DFT (r2SCAN) gives Mg₃Cu₅ in P4/mmm a volume of the unit cell (Z = 1) of 113.4 Å³.

r²SCANh gives RbInSiO4 in R-3 a volume of the unit cell (hexagonal axes, Z = 6) of 765.7 Å³.

DFT (PBEsol) predicts that Re₆SiGeC₂ in P4/mmm has a volume of the unit cell of 132.1 Å³, a number of formula units Z of 1 and a volume per atom of 13.21 Å³.

DFT (PBEsol) predicts that HgCl₃ in C2 (remark: doubtful) has a volume of the unit cell (Z = 4) of 502.7 Å³ and a volume per atom of 31.42 Å³.

r²SCAN+U predicts that Fr4MnO4F in P21/m has a volume of the unit cell of 581.0 Å³, a number of formula units Z of 2 and a volume per atom of 29.05 Å³.

DFT (r2SCAN) gives Ni₉Pd₂Pt in P4/mmm a volume of the unit cell of 141.5 Å³, a number of atoms in the cell of 12 and a volume per atom of 11.79 Å³.

EAM (force field) predicts that CoAu in P4/nmm has a volume of the unit cell of 56.05 Å³, a number of atoms in the cell of 4 and a volume per atom of 14.01 Å³.

DFT (r2SCAN) gives NdOsRhB₂ in Fdd2 a volume of the unit cell (40 atoms) of 598.0 Å³.

DFT-LDA gives CdHgZn₂S₄ in R3m a volume of the unit cell (hexagonal axes) of 515.6 Å³ and a number of atoms in the cell of 24.

HSE03 gives Cu₂IrMg in P4/mmm a volume of the unit cell of 54.06 Å³ and a number of formula units Z of 1.

DFT (r2SCAN) predicts that YThH4 in P4/mmm has a volume of the unit cell (6 atoms) of 76.20 Å³.

r²SCAN+U+rVV10 gives Cu₇FeV₈O₃₂ in Cm a volume of the unit cell of 1011 Å³, a number of atoms in the cell of 96 and a volume per atom of 10.53 Å³.

DFT (r2SCAN) predicts that Al₃Ag in P4/mmm has a volume of the unit cell (Z = 1) of 65.00 Å³.

PET-OMAD-S (machine-learned potential) gives CdAg₃ in Cmcm a volume of the unit cell (16 atoms) of 277.5 Å³.

LAK gives RhPtAgAl in F-43m a volume of the unit cell (16 atoms) of 254.8 Å³ and a volume per atom of 15.93 Å³.

AM05 gives BaSr₄ in R-3m a volume of the unit cell (hexagonal axes) of 770.2 Å³ and a number of formula units Z of 3.